Calculated properties

| compound | space group | case | theory | remark | result |
|---|---|---|---|---|---|
| ZrTi2N3 | I4/mmm | ε_[110] = -0.75%, uniaxial | PET-OMAD-S (machine-learned potential) | - | E(ε) − E(0) 0.932 meV/atom; uniaxial stress (+ tensile, − compressive) -3.998 GPa |
| Rb2Pb2S3 | I213 | - | G0W0@HSE06 | - | lowest direct QP gap from one-shot GW starting from HSE06 2.94 eV; G0W0 offset of the lowest direct gap above the band gap (HSE06 starting point) 0.11 eV |
| Fe2SnGe | P-3m1 | - | r2SCAN | the magnetic order is undecided | max. atomic moment 2.62 μB; magnetic polarization J 0.71 T; absolute DOS spin polarization at E_F 16 %; ferromagnetic stabilization energy relative to the lowest competing magnetic order 0.0 meV per magnetic atom |
| Rb2LiNiCl6 | P-3m1 | - | r²SCAN+U+rVV10 | - | average volume of rubidium atoms by Bader partitioning 26.6 Å³; average volume of lithium atoms by Bader partitioning 3.3 Å³; average volume of nickel atoms by Bader partitioning 9.3 Å³; average volume of chlorine atoms by Bader partitioning 28.5 Å³ |